DFT results

Mg2Rh2Zn (space group No. 127), (101) facet, t_film = 13.2 Å
functional: r2SCAN+D3(BJ)-ATM
work function: 3.85 eV

NiPdGa (space group No. 62)
functional: DFT-r2SCAN
EFG V_zz (Ni): 1.03 ×10²¹ V/m²
Ni-site field-gradient asymmetry parameter: 0.57
absolute value of eQV_zz/h at the nickel nucleus: 4.04 MHz
highest-frequency Ni NQR line: 2.13 MHz
EFG V_zz (Pd): -4.12 ×10²¹ V/m²
Pd-site field-gradient asymmetry parameter: 0.62

Ag6GaSn (space group No. 123)
functional: DFT-r2SCAN
ε_1 at 633 nm: -19
imaginary relative permittivity (2nk) at 633 nm: 5.4

Ge26Se61S13 glass
functional: r2SCAN+rVV10
remark: a learned potential made the glass
electronic dielectric constant: 5.84
static dielectric constant ε_0: 7.93

Cd3Be2O5 (space group No. 14)
functional: DFT-r2SCAN
cell volume per atom: 10.7 Å³/atom

SrCaLaFe3O9 (space group No. 156)
functional: SevenNet-l3i5 (machine-learned potential)
remark: doubtful: the cell and its end members may not have kept one structure
ΔE_mix vs. P-3m1 Sr2LaFe3O9 and P-3m1 Ca2LaFe3O9: -0.292 meV atom⁻¹

RbBe2P3O10 (space group C2/c), at 300 K
functional: DFT-r2SCAN
lattice thermal conductivity: 2.4 W/m·K
phonon thermal conductivity of the isotopically pure crystal: 2.4 W/m·K
κ_ph with boundary scattering for 100 nm grains: 2.1 W/m·K
lattice thermal diffusivity: 1.3 mm²/s
volumetric specific heat at constant volume: 1.87 MJ/(m³ K)
heat-capacity-weighted anharmonic linewidth (% of frequency): 1.8

CaCd2As2 (space group P-3m1)
functional: AFQMC on cohesion (with the RPA's size correction)
AFQMC cohesive energy: 2.61 eV per atom
relative correlation contribution to the cohesive energy: 49 %

Pb3Sn2S3Se2 (space group No. 160)
functional: OFR2
cell volume per atom: 26.1 Å³/atom

BaPdPt (space group No. 74)
functional: DFT-r2SCAN
wavelength of the reflectance dip: 410 nm
reflectance at the local minimum of the reflection spectrum: 39 %

Ti3VGa2 (space group No. 65)
functional: DFT-r2SCAN
average net Bader charge per Ti atom: 0.94 e
average net Bader charge per V atom: -0.05 e
average net Bader charge per Ga atom: -1.39 e

Al3BC3 (space group No. 185)
functional: DFT-r2SCAN
bulk modulus K: 159 GPa
measured: Al3BC3 (phase not stated): bulk modulus = 123 GPa (ceramic)